Simulation summary

Formula	Space group	Functional	Vibrational entropy at 50 K [J/(mol K)]	Vibrational entropy at 100 K [J/(mol K)]	Vibrational entropy at 200 K [J/(mol K)]	Vibrational entropy at 298 K [J/(mol K)]	Vibrational entropy at 600 K [J/(mol K)]	Vibrational entropy at 1000 K [J/(mol K)]	measured
CsBiSiS4	P21/c	r2SCAN+rVV10	44.1	100.1	184.8	244.3	358.4	445.9	-
Ga2Se5	I4/m, #87	r2SCAN+rVV10	35.0	97.3	193.9	258.3	377.3	465.5	-
MgZr2O5	Cmcm, #63	r2SCAN	6.4	29.6	89.6	144.0	263.2	360.0	-
Ag3CrF7	Cm	r2SCAN+U	51	126	251	343	521	659	-
vanadium monosulfide (VS)	Cmcm, #63	r2SCAN	2.0	10.6	31.8	48.4	81.0	106.0	VS (phase not stated): standard entropy = 60.7 J/(mol K) (298 K)
PdInF6	P-1, #2	r2SCAN	18.4	60.8	140.8	204.0	331.2	429.6	-
cadmium diphosphide (CdP2)	I4122, #98	r2SCAN	12.3	32.1	65.4	90.0	138.9	176.4	-
BeZnSn2As4	I-42m	r2SCAN	31.2	90.4	189.6	259.2	391.2	492.0	-
ilmenite-type lithium tantalate (LiTaO3)	-	r2SCAN	7.0	24.0	63.0	96.5	171.0	231.5	LiTaO3 (hexagonal, R3c): standard entropy = 90 J/(mol K) (298 K)
ordered Mg0.5Zn0.5Se0.5S0.5	P3m1, #156	r2SCAN	7.2	21.0	45.0	62.4	95.6	120.8	-
Mg2GeSe4	I-42m, #121	r2SCAN+rVV10	37.1	92.4	181.3	243.6	360.5	448.7	-
Ag2NiInF8	P2/m, #10	r2SCAN+U	46	122	257	358	553	703	-
ordered Cd0.5Zn0.5Te0.25Se0.75	C2, #5	r2SCAN+rVV10	14.2	33.8	62.6	81.4	115.6	140.8	-
Ca122 (CaFe2As2)	I4/mmm, #139	r2SCAN	19.0	59.0	125.5	171.0	255.0	318.5	-
Sr4As2Te	Fd-3m, #227	r2SCAN+rVV10	54.6	133.7	240.1	307.3	427.7	516.6	-
CuBeGaSe3	Cm, #8	r2SCAN	21.0	64.2	136.2	187.8	286.2	361.2	-